Computed values

According to r²SCAN, L12 Ag<sub>3</sub>In(110) (terminated by a half layer of AgIn, with 2 Ag beneath) has a mean in-plane tensile surface stress of 1.0 N/m.
At the r2SCAN+rVV10 level, Nb<sub>3</sub>Ga<sub>2</sub> (P4/mbm) shows a heat of formation of -0.46 eV atom⁻¹.
According to r2SCAN+rVV10, OsSb<sub>2</sub>O<sub>7</sub> (P-1) has a volume of 12.0 Å³/atom.
According to r²SCAN, HfZr2B6 (P6/mmm) has a T<sub>c</sub> using a Morel–Anderson pseudopotential μ* of 0.10 of 0.00 K and a T<sub>c</sub> using a Morel–Anderson pseudopotential μ* of 0.16 of 0.00 K.